Simulation summary

Compound  Symmetry  Functional  Remark  Result
Ca2Cu3O4Cl2  I4/mmm  r2SCAN+U  the magnetic order is undecided  site magnetic moment (max.) 0.68 μB; volume magnetization μ0M 0.07 T; energetic preference for ferromagnetism over the lowest-lying alternative ordering -119 meV per magnetic atom
Cs2NaInBr6  Fm-3m  PBEsol  -  average volume per atom 34.0 Å³ per atom